DFT results

At the r²SCAN+rVV10 level, Al(001) on LaB6(111) (calcium hexaboride structure) shows a work of separation of 1.54 J/m², a work of adhesion (at most twice the metal's surface energy) of 1.54 J/m², a contact angle of 73 degrees and a spacing of 1.85 Å. At the r²SCAN+rVV10 level, P6/mmm TaB2(10-12) on a F-43m CdTe(110) substrate (remark: this method failed a lab check: work of separation) shows a work of separation of 1.80 J/m². According to r²SCAN+rVV10, Ru(0001) bonded to C-terminated tungsten carbide-structured MoC(0001) has a work of separation of 6.78 J/m², a work of adhesion (at most twice the metal's surface energy) of 6.48 J/m², a contact angle of 0 degrees and a spacing of 1.37 Å. According to r²SCAN+rVV10, P-6m2 WN(0001) on a Pnma NaMgF3(001) substrate (remark: this method failed a lab check: work of separation) has a work of separation of 0.93 J/m². At the r²SCAN+rVV10 level, Fm-3m PbS(110) on a Pna2_1 LiB3O5(100) substrate shows a work of separation of 0.50 J/m², a shortest distance across of 2.38 Å and an interface dipole of 0.60 eV. At the r²SCAN+rVV10 level, I-42d AgInSe2(110) on a F-43m BAs(110) substrate shows a work of separation of 0.87 J/m², a shortest distance across of 2.06 Å and an interface dipole of -0.09 eV. At the r²SCAN+rVV10 level, C2/m Ta2Te3(20-1) on a Cmcm NbB(010) substrate shows a work of separation of 1.89 J/m², a shortest distance across of 2.73 Å and a contact potential of 0.703 eV. According to r²SCAN+rVV10, C2/m CuAl(10-1) on a R-3c Ti2O3(11-20) substrate has a work of separation of 1.33 J/m², a shortest distance across of 1.78 Å and a contact potential of 0.75 eV.